Simulation summary

vdW-DF2 predicts that CaIn2Sn8Sr [C2/m] (remark: doubtful: it includes the strain energy of another functional's geometry) has a ΔE$_{mix}$ vs. Immm SrInSn$_{4}$ and Immm CaInSn$_{4}$ of 0.830 meV/atom.